We ran EAM (force field) on Pd6CuAu (space group P2/m) and found that its unit cell volume is 117.8 Å³ and its number of formula units Z is 1.
We ran SCAN+rVV10 on trigonal PtSeS (space group P3m1) and found that its unit cell volume is 60.07 Å³ and its number of atoms in the cell is 3.
We ran PBE+D3(BJ) on rhombohedral ordered AlSe0.5S0.5 (space group R3m) and found that its unit cell volume (hexagonal axes, 12 atoms) is 275.3 Å³.
We ran r2SCAN+rVV10 on tetragonal Sr2La4Sn3O2 (space group I4/mmm) and found that its unit cell volume (Z = 2) is 653.2 Å³.
When orthorhombic BaAl2S4 (space group Fdd2) is calculated with r2SCAN, the unit cell volume (56 atoms) is 1435 Å³.
When rhombohedral C4Cl3CoO4Sn (space group R3) is calculated with HSE06+D3, the unit cell volume (hexagonal axes) is 821.6 Å³ and the number of formula units Z is 3.
We ran LDA on orthorhombic NbCo2Ni2Ag (space group Imm2) (remark: doubtful) and found that its unit cell volume (12 atoms) is 141.9 Å³.
We ran PBE on trirutile-type Li2TiF6 and found that its unit cell volume is 201.7 Å³ and its number of atoms in the cell is 18.
When tetragonal AuAlSnSe4 (space group I-4) is calculated with MS2, the unit cell volume (Z = 2) is 370.7 Å³ and the volume per atom is 26.48 Å³.
We ran PBE on orthorhombic ordered Sn0.5Ge0.5 (space group Imm2) and found that its unit cell volume is 602.5 Å³, its number of atoms in the cell is 20 and its volume per atom is 30.12 Å³.
We ran PET-OMAD-S (machine-learned potential) on trigonal LiCuCl2 (space group P3m1) and found that its unit cell volume (4 atoms) is 76.61 Å³.
When monoclinic TiMo2S8 (space group C2/m) is calculated with rev-vdW-DF2, the unit cell volume (22 atoms) is 456.6 Å³.
When ZrWSi4 (space group F222) is calculated with PBEsol, the unit cell volume (24 atoms) is 351.8 Å³.
We ran LDA on tetragonal ordered Hf0.5Ti0.5O2 (space group P-4m2) and found that its unit cell volume is 59.77 Å³ and its number of atoms in the cell is 6.
We ran r2SCAN on tetragonal K2MgP (space group P4/nmm) and found that its unit cell volume (8 atoms) is 292.6 Å³ and its volume per atom is 36.58 Å³.
When ScWN3 (space group Pm) is calculated with PET-MAD-S 1.6 (machine-learned potential), the unit cell volume (5 atoms) is 68.83 Å³ and the volume per atom is 13.77 Å³.